DFT results

With HSE06, we obtain for LiNb₁₃O₃₃ (lithium niobium oxide) (#12) a m_e* of 0.84 mₑ.
Calculations on In₃GaAl₂As₆ (indium gallium aluminum arsenide) (#115) with PBEsol yield a m_e* of 0.03 mₑ.
Calculations on Na₂CdPaSe₄ (sodium cadmium protactinium selenide) (#10) with r2SCAN+rVV10 yield a m_e* of 23.00 mₑ.
Calculations on Cd₂MnI₅Cl (#8) with rVV10 (remark: doubtful) yield a m_e* of 0.35 mₑ.
Calculations on Ba₃La₃As₂PSe₃ (#8) with PBEsol (remark: doubtful) yield a m_e* of 0.32 mₑ.
Calculations on Sr₃N₂ (strontium nitride) (#12) (under uniaxial strain of -3% in the [100] direction) with r²SCAN yield a m_e* of 0.27 mₑ.
With rev-vdW-DF2, we obtain for Tl₂HfBr₅I (#107) a m_e* of 1.14 mₑ.
Calculations on K₂V₃Br₈ (potassium vanadium bromide) (#12) with r2SCAN+U+rVV10 yield a m_e* of 3.90 mₑ.